Calculated properties

Q: What does DFT-r2SCAN give for glassy Co-B-Fe (30 at.% B and 5 at.% Fe, balance Co) (remark: a learned potential made the glass)?
A: The vibrational contribution to the entropy at 300 K is 2.72 k_B per atom and the zero-point energy is 55.3 meV atom⁻¹.

Task: estimate the DFT-r2SCAN result for Ga3Ni4Zr (R-3m).
Answer: convex hull distance ΔE_hull 72 meV atom⁻¹, cohesive energy 4.53 eV/atom, Fermi-level density of states 0.62 per eV per atom, bare Sommerfeld coefficient 11.76 mJ/(mol K²) and volumetric mass density 8.35 g/cm³

Task: estimate the DFT-r2SCAN result for La2Ni3PdGa4 (P-4m2).
Answer: convex hull distance ΔE_hull 20 meV atom⁻¹, cohesive energy 4.36 eV/atom, Fermi-level density of states 0.75 per eV per atom, bare Sommerfeld coefficient 17.6 mJ/(mol K²) and volumetric mass density 7.80 g/cm³

Q: What does DFT-r2SCAN give for Zn2Si2AsP3 (C2)?
A: The S_vib at 50 K is 15.2 J/(mol K), the S_vib at 100 K is 53.6 J/(mol K), the S_vib at 200 K is 132.8 J/(mol K), the S_vib at 298 K is 196.0 J/(mol K), the S_vib at 600 K is 323.2 J/(mol K) and the S_vib at 1000 K is 422.4 J/(mol K).